DFT results

- NaMn$_{5}$Ir$_{4}$As [P4/nmm]: DFT (r2SCAN) unit cell volume (Z = 2) 331.8 Å³
- LuAl$_{2}$B$_{6}$ [Pmma]: DFT (PBE) cell volume V (18 atoms) 169.2 Å³
- Fe3VO6 [R32]: r²SCAN+U unit cell volume (hexagonal axes) 610.8 Å³, number of formula units Z 6, volume per atom 10.18 Å³
- PtS2 [P-3m1]: optB88-vdW (remark: doubtful: it relaxed to a cell whose proportions differ from the given one's by over 8%) unit cell volume 57.55 Å³, number of formula units Z 1
- hcp Gd [P63/mmc]: optB88-vdW volume of the unit cell (2 atoms) 63.76 Å³
- SnZnSSe [P2/m]: MACE-MPA-0 (machine-learned potential) unit cell volume 176.7 Å³, number of formula units Z 2
- HfZrSi2O8 [I-4m2]: WC unit cell volume 259.9 Å³, number of formula units Z 2
- B3 BeTe: DFT (PBEsol) conventional cell volume 176.5 Å³, number of formula units Z 4
- Te$_{2}$Se$_{2}$O$_{3}$ [P1]: r²SCAN+rVV10 volume of the conventional unit cell (56 atoms) 1181 Å³
- V$_{4}$Cr [R$\bar{3}$m]: BEEF-vdW cell volume V (hexagonal axes, 15 atoms) 195.4 Å³, volume per atom 13.03 Å³
- Sc$_{3}$Cu$_{4}$Si$_{4}$ [Immm]: DFT (PBEsol) volume of the unit cell (22 atoms) 321.6 Å³
- LaZr$_{2}$Zn [P4/mmm]: DFT (PBEsol) volume of the unit cell 88.64 Å³, number of atoms in the cell 4, volume per atom 22.16 Å³
- Ru$_{6}$CoRhAl$_{8}$ [Cmmm]: BEEF-vdW volume of the unit cell 428.5 Å³, number of atoms in the cell 32
- IrSn$_{2}$ [Fm$\bar{3}$m]: DFT (PBEsol) unit cell volume (Z = 4) 254.5 Å³, volume per atom 21.21 Å³
- DyEu$_{2}$Fe$_{6}$Sn$_{5}$ [Immm]: PBE+U unit cell volume (28 atoms) 570.1 Å³
- AgY$_{2}$Ge$_{2}$ [P4/mbm]: DFT (PBE) conventional cell volume (Z = 2) 219.1 Å³
- PbNbAsO$_{6}$ [P312]: DFT (r2SCAN) unit cell volume 123.2 Å³, number of atoms in the cell 9
- CaCuSe$_{2}$ [P4/mmm]: DFT (PBEsol) unit cell volume 88.59 Å³, number of formula units Z 1
- MgCdS$_{2}$ [R3m]: DFT (PBE) unit cell volume (hexagonal axes, 12 atoms) 293.2 Å³
- BaSrLaNbO$_{6}$ [Cm]: DFT (PBEsol) conventional cell volume (Z = 2) 307.0 Å³, volume per atom 15.35 Å³
- CrHfF$_{6}$ [P$\bar{1}$]: r²SCAN+U volume of the conventional unit cell (Z = 1) 125.4 Å³
- Rb$_{4}$SSe [P4/mmm]: r²SCAN+D3(BJ) conventional cell volume (6 atoms) 241.4 Å³
- Nb3C2P [P63/mmc]: PET-MAD-S 1.6 (machine-learned potential) conventional cell volume (Z = 2) 154.8 Å³
- V$_{2}$SiO$_{5}$ [I4$_{1}$/amd]: DFT (PBEsol) volume of the conventional unit cell 350.6 Å³, number of atoms in the cell 32, volume per atom 10.96 Å³